First-principles data

optB88-vdW predicts that tetragonal HgCl (mercury(I) chloride) (I4/mmm) has a unit-cell volume (8 atoms) of 224.2 Å³. HISS gives orthorhombic Cu₂SnS₃ (dicopper tin trisulfide) (Imm2) a unit-cell volume (12 atoms) of 241.5 Å³.